Calculated properties

| Compound | Symmetry | System | Theory | Result |
|---|---|---|---|---|
| Tl3PmSb2S6 | C2/m | - | r2SCAN+rVV10 | enthalpy of formation -0.82 eV/atom |
| Ba₂CuO₃ | Immm, no. 71 | -1.5% biaxial strain in the (001) plane | GGA-PBEsol | volume per atom 16.2 Å3/atom |
| Y₂RhIrGa₂ | Pmc2₁, no. 26 | - | r²SCAN | volume-normalised absorption cross-section of a small spherical particle in water over 400–700 nm 15 μm²/μm³; volume-normalised absorption cross-section of a small spherical particle in water over 700–1350 nm 6.0 μm²/μm³ |
| Sr₂Ag₆ZnGa | C2/m, no. 12 | - | r²SCAN | Sr 4d partial density of states at the Fermi level per eV per Sr atom 0.59; Ag 4d partial density of states at the Fermi level per eV per Ag atom 0.047; Zn 3d partial density of states at the Fermi level per eV per Zn atom 0.006; Ga 4s partial density of states at the Fermi level per eV per Ga atom 0.063; Ga 4p partial density of states at the Fermi level per eV per Ga atom 0.81 |
| SrCa2Cu2Ge2 | R-3m | - | r²SCAN | interband contribution to ε_2 at 0.5 eV 8.4; interband contribution to ε_2 at 0.75 eV 4.2; interband contribution to ε_2 at 1 eV 9.2; interband contribution to ε_2 at 1.25 eV 7.0; interband contribution to ε_2 at 1.5 eV 4.6; interband contribution to ε_2 at 2 eV 16 |
| RbFeO2 | Pbca | - | r2SCAN+U shifted to the HSE06 gap | direct absorption edge (α = 1 μm⁻¹) 4.76 eV; calculated absorption edge offset above E_g 0.00 eV; direct absorption edge (α = 10 μm⁻¹) 4.77 eV; α_dir(589 nm) 0.00 per μm; photovoltaic efficiency limit of a 0.5 μm film from direct optical transitions 0.0 % |
| Ca₃ZnAl₃Si₂ | P6̄2m, no. 189 | - | r²SCAN | volume-normalised absorption cross-section of a small spherical particle in water over 400–700 nm 13 μm²/μm³; volume-normalised absorption cross-section of a small spherical particle in water over 700–1350 nm 3.3 μm²/μm³ |
| La₆P₂NTe₃ | C2/m, no. 12 | - | r2SCAN+rVV10 | N(E_F) including spin-orbit coupling 0.47 per eV per atom |